Computed values

Calculations on lead zirconate (space group P4mm) with PET-OMAD-S (machine-learned potential) yield a unit cell volume (5 atoms) of 71.94 Å³.
Calculations on K2ZrGe2O7 (space group C2/c) with r2SCAN yield a unit cell volume of 695.0 Å³ and a number of atoms in the cell of 48.
With PET-OMat-S (machine-learned potential), we obtain for NiVGe (space group Pnma) a unit cell volume of 157.6 Å³ and a number of atoms in the cell of 12.
Calculations on Cd3STe2 (space group Imm2) with PBEsol+D4+SOC yield a volume of the unit cell of 360.0 Å³, a number of formula units Z of 2 and a volume per atom of 30.00 Å³.